Al3Ni4Mn [R-3m] was studied in r²SCAN, where its energy above the convex hull equals 10 meV per atom, its E_coh equals 4.66 eV per atom, its DOS(EF) equals 0.55 per eV per atom, its γ_band equals 10.40 mJ/(mol K²) and its density equals 6.49 g cm⁻³.
Ga2Ni6La3 [Im-3m] was studied in r²SCAN, where its energy above the convex hull equals 55 meV per atom, its E_coh equals 4.52 eV per atom, its DOS(EF) equals 0.64 per eV per atom, its γ_band equals 16.7 mJ/(mol K²) and its density equals 8.06 g cm⁻³.
Within r²SCAN, InCo4Ti3 [P4/mmm] is found to have an energy above the convex hull of 17 meV per atom, an E_coh of 4.76 eV per atom, a DOS(EF) of 0.35 per eV per atom, a γ_band of 6.48 mJ/(mol K²) and a density of 7.50 g cm⁻³.
AuPd [P2/m] was studied in r²SCAN, where its energy above the convex hull equals 24 meV per atom, its E_coh equals 3.85 eV per atom, its DOS(EF) equals 0.60 per eV per atom, its γ_band equals 2.84 mJ/(mol K²), its density equals 15.54 g cm⁻³ and its E_form (SOC) equals -0.097 eV per atom.
Sc3Ni3Si [C2/m] was studied in r²SCAN, where its energy above the convex hull equals 77 meV per atom, its E_coh equals 4.97 eV per atom, its DOS(EF) equals 0.70 per eV per atom, its γ_band equals 11.55 mJ/(mol K²) and its density equals 5.03 g cm⁻³.
Within r²SCAN, Al4Pd3MgSr2 [P-4m2] is found to have an energy above the convex hull of 108 meV per atom, an E_coh of 3.77 eV per atom, a DOS(EF) of 0.62 per eV per atom, a γ_band of 14.7 mJ/(mol K²) and a density of 4.96 g cm⁻³.
IrTi3N [Pm-3m] was studied in r²SCAN, where its energy above the convex hull equals 91 meV per atom, its E_coh equals 6.41 eV per atom, its DOS(EF) equals 0.59 per eV per atom, its γ_band equals 7.00 mJ/(mol K²), its density equals 8.64 g cm⁻³ and its E_form (SOC) equals -1.224 eV per atom.
Within r²SCAN, AuCu3-type PuPd3 [Pm-3m] is found to have an energy above the convex hull of 0.0 meV per atom, an E_coh of 4.60 eV per atom, a DOS(EF) of 0.79 per eV per atom, a γ_band of 7.40 mJ/(mol K²), a density of 13.21 g cm⁻³ and an E_form (SOC) of -0.728 eV per atom. Experiment gives it a Sommerfeld coefficient of 71.2 mJ/(mol K²) (AuCu3 type, heat capacity).